DFT results

PBEsol+DMFT gives Ge<sub>4</sub>TaV (space group C2/m) a Sommerfeld coefficient γ of 5.802 mJ/(mol K²).
PBEsol+DMFT gives TaCo2Al (space group Fm-3m) (-2.25% uniaxial strain along [110]) a Sommerfeld coefficient γ of 20.456 mJ/(mol K²).
PBEsol+DMFT gives Al<sub>2</sub>PtTi<sub>6</sub> (space group P-62m) (lattice parameters set to Hf<sub>6</sub>PtAl<sub>2</sub> values) a Sommerfeld coefficient γ of 32.796 mJ/(mol K²).
PBEsol+DMFT predicts that PtCu5Ni (space group P1) has a Sommerfeld coefficient γ of 8.806 mJ/(mol K²).
PBEsol+DMFT predicts that Mo3Al2C (space group P4132) has a Sommerfeld coefficient γ of 7.998 mJ/(mol K²). In the lab, it shows a Sommerfeld coefficient of 18 mJ/(mol K²) (β-Mn type, polycrystal, specific heat).
PBEsol+DMFT gives CoMn (space group P4/mmm) a Sommerfeld coefficient γ of 20.04 mJ/(mol K²).
PBEsol+DMFT predicts that CuTa<sub>3</sub> (space group Pm-3n) has a Sommerfeld coefficient γ of 15.152 mJ/(mol K²).
PBEsol+DMFT gives the (110) surface of TiTaIn2 (space group P4/mmm) (4.1 Å film) a Sommerfeld coefficient γ of 34.584 mJ/(mol K²).
PBEsol+DMFT predicts that Pd<sub>5</sub>SnTe<sub>2</sub> (space group I4/mmm) has a Sommerfeld coefficient γ of 7.216 mJ/(mol K²).
PBEsol+DMFT gives Ag<sub>3</sub>Ni<sub>2</sub>Ti<sub>3</sub> (space group P-62m) a Sommerfeld coefficient γ of 20.264 mJ/(mol K²).
PBEsol+DMFT predicts that CoSiP2 (space group C2) has a Sommerfeld coefficient γ of 5.212 mJ/(mol K²).
PBEsol+DMFT predicts that Ag<sub>3</sub>Al<sub>3</sub>Ti<sub>2</sub> (space group Pmmm) has a Sommerfeld coefficient γ of 18.800 mJ/(mol K²).
PBEsol+DMFT gives Fe<sub>2</sub>Pd<sub>4</sub>S<sub>3</sub>Se (space group Cm) a Sommerfeld coefficient γ of 15.30 mJ/(mol K²).
PBEsol+DMFT predicts that β-MoGe2 (space group I4/mmm) has a Sommerfeld coefficient γ of 1.329 mJ/(mol K²).
PBEsol+DMFT predicts that C<sub>4</sub>Ta<sub>2</sub>TiW (space group I-4m2) has a Sommerfeld coefficient γ of 6.592 mJ/(mol K²).
PBEsol+DMFT predicts that the Co<sub>2</sub>Ga<sub>4</sub>IrNi(11-20) surface (space group R-3m) (6.2 Å thick film) has a Sommerfeld coefficient γ of 24.760 mJ/(mol K²).